Simulation summary

r2SCAN+SOC run on Er₂O₂(CN₂) in P3̄m1, conduction-band electrons finished: highest power factor over relaxation time (300 K) = 3.8 ×10¹⁰ W/(m K² s), highest power factor over relaxation time (600 K) = 14 ×10¹⁰ W/(m K² s), highest power factor over relaxation time (900 K) = 28 ×10¹⁰ W/(m K² s)